- Gd3CuO6 (No. 2): r2SCAN+U average linear thermal expansion coefficient at room temperature from r2SCAN+U in the full quasi-harmonic approximation 7.8 ×10⁻⁶ K⁻¹, degree of cancellation of the positive thermal expansivity contribution by negative-γ phonon modes at room temperature (Hubbard-corrected r2SCAN) 2 %